Calculated properties

ZnCrTa [No. 166] by DFT (r2SCAN) -> DOS at the Fermi level 0.58 per eV per atom
ordered Ba0.5Sr0.5As [No. 8] by r²SCAN+rVV10 -> DOS at the Fermi level 0.022 per eV per atom
In5Rh6Mg [No. 65] by DFT (r2SCAN) -> DOS at the Fermi level 0.20 per eV per atom
NpEuBa2O6 [No. 2] by r²SCAN+U -> DOS at the Fermi level 0.53 per eV per atom
Pt3Pd2 [No. 139] by DFT (r2SCAN) -> DOS at the Fermi level 1.55 per eV per atom
Ge [No. 139] by DFT (r2SCAN) -> DOS at the Fermi level 0.014 per eV per atom
La8C3NCl4 [R-3m] by DFT (r2SCAN) -> DOS at the Fermi level 0.39 per eV per atom
Ga2CuHf [No. 123] by DFT (r2SCAN) -> DOS at the Fermi level 0.29 per eV per atom
MnCe3Na4Se8 [No. 166] by r²SCAN+rVV10 -> DOS at the Fermi level 0.88 per eV per atom
ordered Mg1.5Zn0.5Rh [No. 65] by DFT (r2SCAN) -> DOS at the Fermi level 0.50 per eV per atom
WV2Nb8 [No. 12] by DFT (r2SCAN) -> DOS at the Fermi level 1.06 per eV per atom
CrNi5Al6 [Cmmm] by DFT (r2SCAN) -> DOS at the Fermi level 0.36 per eV per atom
Mg2Pr [No. 227] by DFT (r2SCAN) -> DOS at the Fermi level 0.91 per eV per atom
Ga2Cu9Sr3 [No. 71] by DFT (r2SCAN) -> DOS at the Fermi level 0.39 per eV per atom
RhTaSi [No. 11] by DFT (r2SCAN) -> DOS at the Fermi level 0.31 per eV per atom
Ru5VZr2B2 [No. 127] by DFT (r2SCAN) -> DOS at the Fermi level 0.30 per eV per atom
HfFeSb [F-43m] by DFT (r2SCAN) -> DOS at the Fermi level 0.39 per eV per atom
VNb2Ti2B6 [No. 65] by DFT (r2SCAN) -> DOS at the Fermi level 0.20 per eV per atom
AuPt2Ni3 [No. 123] by DFT (r2SCAN) -> DOS at the Fermi level 1.06 per eV per atom
InCu3Ba4 [No. 25] by DFT (r2SCAN) -> DOS at the Fermi level 0.96 per eV per atom
SnIr2Zr2 [No. 127] by DFT (r2SCAN) -> DOS at the Fermi level 0.21 per eV per atom
CaGeBi [Cmcm] by r²SCAN+rVV10 -> DOS at the Fermi level 0.36 per eV per atom
Pd5SrP2 [No. 71] by DFT (r2SCAN) -> DOS at the Fermi level 0.66 per eV per atom
InAg2Ca2 [No. 71] by DFT (r2SCAN) -> DOS at the Fermi level 0.42 per eV per atom
Ga6Ho [No. 125] by DFT (r2SCAN) -> DOS at the Fermi level 0.15 per eV per atom
Ag6YSi2 [No. 123] by DFT (r2SCAN) -> DOS at the Fermi level 0.30 per eV per atom
Pd3IrLa2Si4 [No. 115] by DFT (r2SCAN) -> DOS at the Fermi level 0.51 per eV per atom
Sn2Nb5Ti [No. 115] by DFT (r2SCAN) -> DOS at the Fermi level 1.31 per eV per atom
ordered IrSn0.5Ge0.5 [No. 14] by DFT (r2SCAN) -> DOS at the Fermi level 0.37 per eV per atom
Co5YP2 [No. 71] by DFT (r2SCAN) -> DOS at the Fermi level 0.53 per eV per atom
GaScLa [No. 129] by DFT (r2SCAN) -> DOS at the Fermi level 0.36 per eV per atom
Pt12Co6Fe [No. 148] by DFT (r2SCAN) -> DOS at the Fermi level 0.79 per eV per atom